1. NbPt4 [Imma]: r2SCAN niobium 4d density of states at the Fermi energy per eV per niobium atom 0.33, platinum 5d density of states at the Fermi energy per eV per platinum atom 0.34
2. CrFe3B3 [Pnma], u: 6.6, j: 0.76, double counting: fixed, bands: pbesol, kelvin: 600: PBEsol+DMFT at 600 K with U = 6.6 eV, J = 0.76 eV and a fixed double counting, paramagnetic band gap of the paramagnetic state from DMFT 0.0 eV, mass enhancement m*/m from DFT+DMFT 2.63, γ per formula unit (DMFT) 89.6 mJ/(mol K²), largest long-time local moment (z component, paramagnetic DMFT) 1.25 Bohr magnetons, largest DMFT instantaneous local moment m_inst along the spin quantisation axis 2.19 Bohr magnetons